First-principles data

wurtsalt N₂ZnZr (space group P3m1) / r2SCAN+rVV10 / unit-cell volume 48.76 Å³ / number of atoms in the cell 4
tetragonal AgNaS₄SnZn (space group I4̄) / HSE06 hybrid DFT / unit-cell volume 383.6 Å³ / number of atoms in the cell 16
tetragonal Ir-Rh-Al compound Ir₄RhAl₅ (space group P4/m) / DFT (PBEsol) / unit-cell volume (Z = 1) 133.1 Å³ / volume per atom 13.31 Å³
Sn2Pb3Se2Te3 (space group R3m) / DFT (PBEsol) / unit-cell volume (hexagonal axes, Z = 3) 912.7 Å³
orthorhombic zinc phosphide (ZnP₂) (space group Pna2₁) / r2SCAN meta-GGA / unit-cell volume 235.2 Å³ / number of formula units Z 4
Cr3Si-type AlNb₃ / PET-OMATPES (a learned potential that was trained on r2SCAN), at its own relaxed structure and not DFT's / unit-cell volume 141.0 Å³ / number of atoms in the cell 8
tetragonal beryllium sulfide (BeS) (space group P4₂/mnm) / SCAN / unit-cell volume 120.7 Å³ / number of formula units Z 4
tetragonal Rh-Ni-Cu compound RhNiCu₆ (space group P4/mmm) / PET-OMat-S (machine-learned potential) / unit-cell volume (Z = 1) 96.04 Å³ / volume per atom 12.00 Å³
Ac4BiSb3O4 (space group Pm) / r2SCAN+rVV10 / unit-cell volume (Z = 1) 310.0 Å³
trigonal Ga₂SSe (space group P3m1) / r2SCAN+D3(BJ) / unit-cell volume 183.3 Å³ / number of atoms in the cell 8 / volume per atom 22.91 Å³
monoclinic Mn-Ga-Al compound Mn₄GaAl₅ (space group C2/m) / MACE-MPA-0 (machine-learned potential) / unit-cell volume 295.9 Å³ / number of formula units Z 2
BaLaAuGa (space group F-43m) / r2SCAN meta-GGA / unit-cell volume 472.8 Å³ / number of formula units Z 4 / volume per atom 29.55 Å³
monoclinic Ca₂Ge₃O₈ (space group C2/m) / r2SCAN+U / unit-cell volume (26 atoms) 302.6 Å³ / volume per atom 11.64 Å³
hexagonal Rh (space group P6₃/mmc) / DFT (PBEsol) / unit-cell volume 54.06 Å³ / number of atoms in the cell 4
rhombohedral Pt-Cu compound Pt₅Cu₃ (space group R3̄m) / DFT (PBEsol) / unit-cell volume (hexagonal axes, Z = 3) 333.4 Å³ / volume per atom 13.89 Å³
A15 GaMo₃ / MACE-MPA-0 (machine-learned potential) / unit-cell volume 122.9 Å³ / number of formula units Z 2
tetragonal O₄SiZn₂ (space group I4̄2m) / HSE06 hybrid DFT / unit-cell volume 174.2 Å³ / number of formula units Z 2
Zn3Ga2O6 (space group Cm) / DFT-LDA / unit-cell volume 239.1 Å³ / number of formula units Z 2 / volume per atom 10.87 Å³
orthorhombic F₂Pb / DFT (PBEsol) / unit-cell volume 188.7 Å³ / number of atoms in the cell 12
2H-Au / EAM (force field) / unit-cell volume (2 atoms) 33.64 Å³
cubic Li-Ni-Ga compound Li₂NiGa (space group F4̄3m) / r2SCAN meta-GGA / unit-cell volume 198.1 Å³ / number of formula units Z 4
tetragonal aluminum gallium germanide (AlGa₂Ge) (space group P4/mmm) / OFR2 / unit-cell volume 69.75 Å³ / number of atoms in the cell 4
AgN2Cl2 (space group Pnma) / DFT (PBEsol) / unit-cell volume (Z = 4) 539.6 Å³
MgCu2SbS4 (space group I-42m) / HSE06 hybrid DFT / unit-cell volume 344.5 Å³ / number of atoms in the cell 16